First-principles data

When YZnSn2 [P4/nmm] (face: (0 0 1)) is calculated with r2SCAN+rVV10, the weighted surface energy γ̄ (Wulff shape) is 1.01 J m⁻², the dominant facet family's share of the equilibrium crystal shape (ECS) area is 35 %, the flatness of the equilibrium crystal shape is 1, the Wulff shape elongation is 1.05, the sphericity of the Wulff shape is 0.95 and the formation energy of a 5 nm nanoparticle is -0.337 eV atom⁻¹.

We ran r2SCAN+rVV10 on NaSn₂As₂ [R3̄m] and found that its weighted surface energy γ̄ (Wulff shape) is 0.61 J m⁻², its dominant facet family's share of the equilibrium crystal shape (ECS) area is 34 %, its flatness of the equilibrium crystal shape is 1.11, its Wulff shape elongation is 1, its sphericity of the Wulff shape is 0.94 and its formation energy of a 5 nm nanoparticle is -0.200 eV atom⁻¹.

We ran r2SCAN+rVV10 on Th₁₃O₁₄Te₁₂ [I4/mmm] and found that its weighted surface energy γ̄ (Wulff shape) is 0.56 J m⁻², its dominant facet family's share of the equilibrium crystal shape (ECS) area is 69 %, its flatness of the equilibrium crystal shape is 4.34, its Wulff shape elongation is 1, its sphericity of the Wulff shape is 0.65 and its formation energy of a 5 nm nanoparticle is -2.891 eV atom⁻¹.

We ran DFT-r2SCAN on Hf₂GeSb [P6₃/mmc] and found that its weighted surface energy γ̄ (Wulff shape) is 1.36 J m⁻², its dominant facet family's share of the equilibrium crystal shape (ECS) area is 47 %, its flatness of the equilibrium crystal shape is 1, its Wulff shape elongation is 1.33, its sphericity of the Wulff shape is 0.94 and its formation energy of a 5 nm nanoparticle is -0.463 eV atom⁻¹.